Crystal & Symmetry & Functional & Result \\
\hline
3R-CuLaO$_{2}$ & - & optB88-vdW & unit cell volume (hexagonal axes, 12 atoms) 218.8 Å³ \\
Cs$_{3}$SO$_{4}$H & P$\bar{4}$3m & DFT-HSE06 & volume of the conventional unit cell (9 atoms) 217.4 Å³; volume per atom 24.15 Å³ \\
Ni$_{3}$Ti$_{5}$ & Im$\bar{3}$m & DFT (LDA) & cell volume 211.2 Å³; number of atoms in the cell 16 \\
AlSc$_{2}$P$_{3}$ & P$\bar{6}$m2 & PET-OMAD-S (machine-learned potential) & volume of the conventional unit cell (6 atoms) 106.8 Å³ \\
PbAu$_{4}$ & I4/m & r2SCAN+SOC & conventional cell volume (Z = 2) 199.3 Å³ \\
OsTaNa$_{2}$O$_{6}$ & R$\bar{3}$ & CHGNet 0.3.0 (machine-learned potential) & cell volume V (hexagonal axes) 355.6 Å³; number of atoms in the cell 30; volume per atom 11.85 Å³ \\
TaAgO$_{3}$ & Cc & DFT-r2SCAN & unit cell volume 290.0 Å³; number of atoms in the cell 20 \\
Ni6V2O9 & R-3 & r2SCAN+U & volume of the unit cell (hexagonal axes, Z = 3) 491.6 Å³ \\